Calculated properties

Q: What does r2SCAN+rVV10 shifted to the HSE06 gap give for Ba2Si2Te5 (Pna21)?
A: The refractive index at 589 nm (along a) is 3.20, the refractive index at 589 nm (along b) is 3.30 and the refractive index at 589 nm (along c) is 3.42.

Task: estimate the r2SCAN meta-GGA result for Mg2YLa9 (P4/mmm).
Answer: magnetic moment 0.00 μB per atom

Q: What does r2SCAN+U give for K2Cu3Se4O12 (P-1)?
A: The energy above hull is 0.0 meV/atom and the density is 4.18 g/cm³.

Task: estimate the r2SCAN+rVV10 result for (O2)RuF5 (Immm).
Answer: quadrupole coupling size (O) 7.82 MHz and highest NQR line (O) 2.34 MHz

Task: estimate the r2SCAN with HSE06 band edges result for As on Ge's site in SrMgGe (Pnma) (in the growth that favours it most) (remark: further charges may be stable).
Answer: formation energy with Fermi level at valence band top (charge +1) 0.10 eV and formation energy with Fermi level at valence band top (charge 0) 0.48 eV

Task: estimate the r2SCAN meta-GGA result for SnBiSr2O6 (P21/c).
Answer: volume 14.4 Å³ per atom

Q: What does r2SCAN+rVV10 give for tetragonal LaCuOSe (100) with a monoclinic HfS3 (001) overlayer?
A: The work of separation is 0.46 J/m², the shortest distance across is 3.16 Å and the interface dipole is 1.17 eV.

Q: What does r2SCAN meta-GGA give for Bi3AgZr5 (P63/mcm)?
A: The interband ε2 (3 eV) is 12 and the interband ε2 (5 eV) is 14.